First-principles data

Formula & Symmetry & Case & Functional & Remark & Result \\
\hline
LaAg3S3 & R-3 & - & r2SCAN + spin-orbit coupling & - & spin splitting ΔE$_{VB}$ 0.00 meV; spin-splitting parameter α of the valence band 0.00 eV Å; spin splitting Δ$_{CB}$ 0.00 meV; coefficient α of the linear-in-k spin splitting in the conduction band 0.00 eV Å \\
non-crystalline La$_{0.63}$Al$_{0.19}$Hf$_{0.09}$Y$_{0.09}$O$_{0.906}$N$_{0.426}$ & - & - & r2SCAN+rVV10 & a learned potential made the glass; this method failed its lab check; its conductivities tend to be low & Allen-Feldman thermal conductivity at 600 K 0.789 W/mK \\
Ca contact to CdSe (000$\bar{1}$) & - & - & r2SCAN with HSE06 band edges & this method failed a lab check: a barrier's change between two contacts on one III–V crystal; this method failed a lab check: a barrier's change between two nitrides or other such compounds on Si or Ge & n-SBH 0.196 eV; p-SBH 1.22 eV \\
cubic mercuric fluoride & Fm$\bar{3}$m, cubic & - & r2SCAN meta-GGA & - & high-frequency relative permittivity 3.40; ε$_0$ − ε$_∞$ 7.25; refractive index n 1.84; refractive index anisotropy (Δn) 0.000; sub-gap reflectivity R 0.088; electronic dipole polarizability 4.53 Å³ per formula unit \\
tetragonal K$_3$CdH$_5$ & I4/mcm, tetragonal & - & r2SCAN meta-GGA & - & average net Bader charge per K atom 0.81 e; average net Bader charge per Cd atom 0.48 e; average net Bader charge per H atom -0.58 e \\
orthorhombic Cu$_5$PdS$_4$ & Pmmn, orthorhombic & - & r2SCAN meta-GGA & - & wavelength at the reflectance minimum 520 nm; R at the reflectance dip 18 % \\
cubic BaCoIn$_3$ & Pm$\bar{3}$m, cubic & - & HSE06 hybrid DFT & doubtful & density of states N(E) averaged over approximately E$_F$ ± 0.2 eV 0.479 states/eV per atom \\
Cu2In2SeS3 & C2 & holes & r2SCAN + spin-orbit coupling & The undoped crystal's own electrons and holes change the coefficient by 10 μV/K or more up to 10¹⁹ per cm³ at 600 K and up to 10²⁰ at 900 K, and the second set's often at heavier doping and lower temperature too. Those values, of which some even have their sign reversed, hang on the gap, and on giving electrons and holes the same relaxation time. r2SCAN usually makes a gap too narrow. HSE06 gives these bands a gap of 1.09 eV & peak relaxation-time-normalized power factor at 300 K 16 ×10¹⁰ W/(m K² s); peak relaxation-time-normalized power factor at 600 K 43 ×10¹⁰ W/(m K² s); peak relaxation-time-normalized power factor at 900 K 63 ×10¹⁰ W/(m K² s) \\